First-principles data

* cubic antiperovskite Ca3SnO, (110) surface plane: r²SCAN adsorption energy of intact NH3 (r²SCAN) -0.80 eV
* orthorhombic Ca2NiSi3 in Fmmm, orthorhombic, (111) surface plane: r²SCAN adsorption energy of intact NH3 (r²SCAN) -0.76 eV
* Zr2Co2Ga in Immm, (001) surface: r²SCAN adsorption energy of intact NH3 (r²SCAN) -1.08 eV
* hexagonal HfNi6Si4 in P-6m2, hexagonal, (20-21) surface plane: r²SCAN adsorption energy of intact NH3 (r²SCAN) -1.50 eV
* orthorhombic GdNiGa2 in Cmcm, orthorhombic, (010) surface plane: r²SCAN adsorption energy of intact NH3 (r²SCAN) -0.94 eV